First-principles data

rhombohedral Cs3Co2Cl8 (#166) | r²SCAN+U+rVV10 | orbital-resolved DOS at EF for Co 3d (eV⁻¹ per Co atom): 2.46 | orbital-resolved DOS at EF for Cl 3p (eV⁻¹ per Cl atom): 0.41
monoclinic Cs2CaSnBr6 (#14) | r²SCAN+rVV10 | E_form: -1.80 eV atom⁻¹
triclinic Cu2Au13 (#2) | DFT (r2SCAN) | Drude plasma energy ħΩ_p: 7.21 eV | square root of the mean-square Fermi velocity: 11.1 ×10⁵ m/s | product of resistivity and mean free path: 11.1 ×10⁻¹⁶ Ω m² | ωp,min: 6.41 eV | largest intraband plasma frequency: 7.66 eV | ρ0λ along the best axis: 10.1 ×10⁻¹⁶ Ω m²
tetragonal zirconium oxysulfide (#129) | HSE06+SOC | undoped Seebeck coefficient α at 900 K (scattering rate ∝ DOS): -676 μV/K
CaCoAgSi2 (I-4m2) | DFT-LDA | computed E_gap: 0.00 eV
rhombohedral Co2NbMoS6 (#166) | r²SCAN+rVV10 (remark: the magnetic order is undecided) | site magnetic moment (max.): 2.13 μB | magnetic polarization J: 0.00 T | absolute DOS spin polarization at EF: 3 % | ferromagnetic stabilization energy relative to the lowest competing magnetic order: -25.5 meV per magnetic atom
HfCu4Be (R3m) | DFT (r2SCAN) | hafnium electric field gradient (Vzz): -4.20 ×10²¹ V/m² | electric field gradient asymmetry η at the hafnium nucleus: 0.00 | magnitude of the Hf quadrupole coupling constant: 343 MHz | highest pure quadrupole resonance frequency of hafnium: 73.4 MHz | beryllium electric field gradient (Vzz): -0.23 ×10²¹ V/m² | electric field gradient asymmetry η at the beryllium nucleus: 0.00
orthorhombic Mn3Sb2O4I4 (#64) | r²SCAN+U+rVV10 and HSE06 | electronic part of the relative permittivity (εel): 4.45 | vibrational part of the static dielectric constant: 7.42 | refr. index: 2.11 | birefringence magnitude: 0.161 | normal-incidence reflectivity from ε∞: 0.127 | electronic polarizability: 42.3 Å³ per formula unit